First-principles data

At the r2SCAN+D4 level, NOF [Pnma] shows a unit cell volume (Z = 4) of 170.4 Å³ and a volume per atom of 14.20 Å³. According to DFT (r2SCAN), La<sub>2</sub>ZnO<sub>4</sub> [Pnma] has a volume of the conventional unit cell of 481.9 Å³ and a number of formula units Z of 4. At the MACE-MPA-0 (machine-learned potential) level, ordered Hf<sub>0.5</sub>Zr<sub>0.5</sub>C [P-6m2] shows a cell volume V of 206.4 Å³ and a number of atoms in the cell of 16. According to DFT (PBEsol), LiCoN [Pmn2<sub>1</sub>] has a cell volume of 55.54 Å³ and a number of atoms in the cell of 6. At the rev-vdW-DF2 level, BiSb<sub>3</sub>As<sub>4</sub>Se<sub>4</sub> [Cm] shows a unit cell volume (Z = 2) of 648.2 Å³. According to r2SCAN+rVV10, CuCrSe2 [R3m] has a unit cell volume (hexagonal axes, Z = 3) of 226.0 Å³. According to DFT (r2SCAN), Cs<sub>4</sub>Zn<sub>2</sub>SnSi [Amm2] has a conventional cell volume of 656.5 Å³, a number of formula units Z of 2 and a volume per atom of 41.03 Å³. At the AM05 level, AlB2-type TiB<sub>2</sub> shows a conventional cell volume of 25.02 Å³ and a number of atoms in the cell of 3. According to r2SCAN-L, In2GaBSb2P2 [Pmm2] has a unit cell volume of 195.9 Å³, a number of atoms in the cell of 8 and a volume per atom of 24.48 Å³. At the PBE+D3(BJ) level, Al<sub>2</sub>BiBr [Cm] shows a cell volume V of 676.5 Å³ and a number of formula units Z of 6. According to MACE-MPA-0 (machine-learned potential), Pd<sub>5</sub>Ge<sub>2</sub> [R-3m] has a unit-cell volume (hexagonal axes) of 332.3 Å³ and a number of formula units Z of 3. At the SevenNet-0 (machine-learned potential) level, TiPtSO<sub>3</sub> [Cm] shows a volume of the conventional unit cell of 308.9 Å³, a number of atoms in the cell of 24 and a volume per atom of 12.87 Å³. At the DFT (PBEsol) level, Fe<sub>2</sub>Pd<sub>8</sub>Pt [C2/m] shows a unit cell volume of 311.9 Å³ and a number of atoms in the cell of 22. According to DFT (r2SCAN), GdMg7 [Fm-3m] has a unit cell volume of 784.6 Å³, a number of atoms in the cell of 32 and a volume per atom of 24.52 Å³. According to PET-MAD-S 1.6 (machine-learned potential), HfNbTi<sub>2</sub>C<sub>4</sub> [Cmmm] has a volume of the unit cell of 176.8 Å³ and a number of atoms in the cell of 16. At the DFT (r2SCAN) level, AgAlTe<sub>2</sub> [R-3m] shows a unit cell volume (hexagonal axes, 12 atoms) of 359.5 Å³ and a volume per atom of 29.96 Å³.